Calculated properties

| formula | symmetry | case | theory | remark | result |
|---|---|---|---|---|---|
| cadmium telluride (CdTe) | - | cadmium divacancy | r2SCAN | v_Cd–v_Cd can rearrange into a lower defect | binding energy (positive if they attract) (v_Cd(-2) + v_Cd(0) → v_Cd–v_Cd(-2)) 0.54 eV; binding energy (positive if they attract) (v_Cd(-2) + v_Cd(-1) → v_Cd–v_Cd(-3)) -0.26 eV |
| beta-silicon nitride | P6_3/m, hexagonal | substitutional P on the Si site next to a Si-on-N antisite | r2SCAN | P_Si–Si_N(0) can rearrange into a lower defect; P_Si–Si_N can rearrange into a lower defect | binding energy (positive if they attract) (P_Si(+1) + Si_N(-1) → P_Si–Si_N(0)) 2.89 eV |
| wurtzite beryllium oxide | P6_3mc, hexagonal | oxygen divacancy | HSE06 | v_O–v_O(-4) may not be converged; some electrons of v_O(-4) may be the host's own; v_O(-4) has rearranged away from the named sites; v_O(-4) may not be converged; the host may rearrange around v_O(-4) | binding energy (positive if they attract) (Fermi level at the conduction band's bottom) -2.31 eV |
| zinc oxide (ZnO) | - | substitutional In on the Zn site next to substitutional Na on the Zn site | r2SCAN | a level of Na_Zn may be missing | binding energy (positive if they attract) (In_Zn(+1) + Na_Zn(-1) → In_Zn–Na_Zn(0)) 0.48 eV |
| gallium nitride (GaN) | - | substitutional Sc on the Ga site next to a N monovacancy | HSE06 | - | binding energy (positive if they attract) (Sc_Ga(0) + v_N(+3) → Sc_Ga–v_N(+3)) -0.10 eV; binding energy (positive if they attract) (Sc_Ga(0) + v_N(+2) → Sc_Ga–v_N(+2)) 0.07 eV; binding energy (positive if they attract) (Sc_Ga(0) + v_N(+1) → Sc_Ga–v_N(+1)) 0.10 eV; binding energy (positive if they attract) (Sc_Ga(0) + v_N(0) → Sc_Ga–v_N(0)) 0.51 eV; binding energy (positive if they attract) (Sc_Ga(0) + v_N(-1) → Sc_Ga–v_N(-1)) 0.61 eV |
| aluminum nitride (AlN) | - | substitutional Be on the Al site next to substitutional Y on the Al site | HSE06 | the host may rearrange around Be_Al–Y_Al(+1) | binding energy (positive if they attract) (Fermi level at the valence band's top) 0.49 eV |
| monoclinic hafnium oxide | - | substitutional N on the O site next to substitutional Y on the Hf site | HSE06 | the host may rearrange around N_O–Y_Hf(+5); N_O–Y_Hf(+5) may not be converged; the host may rearrange around N_O(+6); N_O(+6) may not be converged; the host may rearrange around Y_Hf(+1) | binding energy (positive if they attract) (Fermi level at the host's own trapped hole's level) 1.09 eV |
| bixbyite indium oxide | Ia-3, cubic | substitutional Mg on the In site next to an In monovacancy | PBE0 | the host may rearrange around v_In(+1) | binding energy (positive if they attract) (Mg_In(-1) + v_In(+1) → Mg_In–v_In(0)) 1.14 eV |
| HfZrO4 | Pc | Al on Zr's site next to W on Hf's site, an ordered alloy | r2SCAN | - | binding energy (positive if they attract) (Al_Zr(0) + W_Hf(+2) → Al_Zr–W_Hf(+2)) 0.41 eV; binding energy (positive if they attract) (Al_Zr(-1) + W_Hf(+2) → Al_Zr–W_Hf(+1)) 0.67 eV; binding energy (positive if they attract) (Al_Zr(-1) + W_Hf(+1) → Al_Zr–W_Hf(0)) 0.39 eV; binding energy (positive if they attract) (Al_Zr(-1) + W_Hf(0) → Al_Zr–W_Hf(-1)) 0.06 eV; binding energy (positive if they attract) (Al_Zr(-1) + W_Hf(-1) → Al_Zr–W_Hf(-2)) 0.11 eV; binding energy (positive if they attract) (Al_Zr(-1) + W_Hf(-2) → Al_Zr–W_Hf(-3)) 0.06 eV |
| zinc-blende SiGe | F-43m | As on Si's site next to a vacancy of Ge, an ordered alloy | r2SCAN | As_Si–v_Ge(0) can rearrange into a lower defect; v_Ge(-1) can rearrange into a lower defect | binding energy (positive if they attract) (As_Si(+1) + v_Ge(-1) → As_Si–v_Ge(0)) 1.32 eV |
| c-boron arsenide | - | substitutional Si on the As site next to substitutional Si on the As site | HSE06 | - | binding energy (positive if they attract) (Si_As(-1) + Si_As(-1) + h⁺ → Si_As–Si_As(-1)) -0.08 eV; binding energy (positive if they attract) (Si_As(-1) + Si_As(-1) → Si_As–Si_As(-2)) -0.45 eV |
| monoclinic gallium oxide | - | substitutional Ge on the Ga site next to substitutional Zn on the Ga site | HSE06 | - | binding energy (positive if they attract) (Fermi level at the host's own trapped hole's level) -0.14 eV; binding energy (positive if they attract) (Fermi level at mid-gap) 0.51 eV; binding energy (positive if they attract) (Fermi level at the conduction band's bottom) 0.51 eV; binding energy (positive if they attract) (between neutral defects) 3.72 eV |
| indium phosphide (InP) | - | substitutional O on the P site next to substitutional Si on the In site | HSE06 | - | binding energy (positive if they attract) (Fermi level at the valence band's top) 0.28 eV; binding energy (positive if they attract) (Fermi level at mid-gap) 0.28 eV; binding energy (positive if they attract) (Fermi level at the conduction band's bottom) 1.18 eV; binding energy (positive if they attract) (between neutral defects) 1.18 eV |
| alpha-SnO | P4/nmm | F on O's site next to K on Sn's site | HSE06 | - | binding energy (positive if they attract) (F_O(+1) + K_Sn(-1) → F_O–K_Sn(0)) 0.56 eV |
| hexagonal germanium dioxide | - | substitutional Si on the Ge site next to substitutional Y on the Ge site | r2SCAN | Si_Ge–Y_Ge can rearrange into a lower defect; Y_Ge can rearrange into a lower defect | binding energy (positive if they attract) (Si_Ge(0) + Y_Ge(0) → Si_Ge–Y_Ge(0)) 0.10 eV; binding energy (positive if they attract) (Si_Ge(0) + Y_Ge(-1) → Si_Ge–Y_Ge(-1)) 0.06 eV |
| C-type scandium oxide | - | substitutional F on the O site next to a Sc monovacancy | HSE06 | - | binding energy (positive if they attract) (Fermi level at mid-gap) 1.37 eV; binding energy (positive if they attract) (Fermi level at the conduction band's bottom) 0.64 eV; binding energy (positive if they attract) (between neutral defects) 4.30 eV |
| monoclinic zirconia | - | substitutional Hf on the Zr site next to substitutional Sc on the Zr site | HSE06 | the host may rearrange around Sc_Zr(+1) | binding energy (positive if they attract) (Hf_Zr(0) + Sc_Zr(+1) + h⁺ → Hf_Zr–Sc_Zr(+2)) -0.03 eV |
| rhombohedral perovskite lanthanum aluminate | - | substitutional Ca on the La site next to an Al monovacancy | r2SCAN | a level of Ca_La–v_Al may be missing | binding energy (positive if they attract) (Ca_La(-1) + v_Al(-3) → Ca_La–v_Al(-4)) -0.45 eV |
| disilicon dinitride oxide (Si2N2O) | Cmc2_1, orthorhombic | oxygen–silicon divacancy | PBE0 | v_O–v_Si(-3) may not be converged; v_Si(-3) may not be converged; v_Si can rearrange into a lower defect | binding energy (positive if they attract) (v_O(0) + v_Si(-3) → v_O–v_Si(-3)) 2.57 eV |
| rutile tin dioxide | P4_2/mnm, tetragonal | substitutional Al on the Sn site next to substitutional Sb on the Sn site | HSE06 | - | binding energy (positive if they attract) (Al_Sn(0) + Sb_Sn(+1) → Al_Sn–Sb_Sn(+1)) 0.12 eV; binding energy (positive if they attract) (Al_Sn(-1) + Sb_Sn(+1) → Al_Sn–Sb_Sn(0)) 0.42 eV |
| alpha-quartz silica | P3_221, trigonal | substitutional C on the O site next to substitutional Hf on the Si site | HSE06 | C_O–Hf_Si(-2) has rearranged away from the named sites | binding energy (positive if they attract) (C_O(-2) + Hf_Si(0) → C_O–Hf_Si(-2)) 1.28 eV |
| HfSiO4 | I41/amd | Ti on Hf's site next to a vacancy of Hf | HSE06 | Ti_Hf–v_Hf(-5) may not be converged; v_Hf(-4) may not be converged | binding energy (positive if they attract) (Fermi level at the conduction band's bottom) -2.06 eV |
| germanium (Ge) | - | single vacancy next to H in an interstitial position | HSE06 | - | binding energy (positive if they attract) (Fermi level at the valence band's top) 1.59 eV; binding energy (positive if they attract) (Fermi level at mid-gap) 1.93 eV; binding energy (positive if they attract) (Fermi level at the conduction band's bottom) 1.63 eV; binding energy (positive if they attract) (between neutral defects) 2.26 eV |
| calcium fluoride (CaF2) | Fm-3m, cubic | substitutional O on the F site next to substitutional Y on the Ca site | HSE06 | the host may rearrange around O_F–Y_Ca(-2); the host may rearrange around Y_Ca(-1) | binding energy (positive if they attract) (O_F(-1) + Y_Ca(-1) → O_F–Y_Ca(-2)) 0.03 eV |